Calculated properties

orthorhombic MoSe4W (Cmm2, orthorhombic), Re substituting for Mo (Re_{Mo}), growth conditions giving the lowest defect formation energy
functional: r2SCAN+rVV10 with HSE06 band edges
energy of defect formation with the Fermi level at the gap centre: 0.65 eV

hexagonal NH4In(C2O4)2·2H2O (P6222, hexagonal)
functional: r2SCAN+rVV10
effective mass of holes in the a–b plane: 13 m₀

monoclinic BaCuO5Os (C2/c, monoclinic)
functional: r2SCAN+U
heat of formation: -1.7 eV/atom

triclinic C16H12BrNO (P-1, triclinic)
functional: HSE06
calculated minimum direct band gap: 3.63 eV
calculated Eg^SOC: 3.63 eV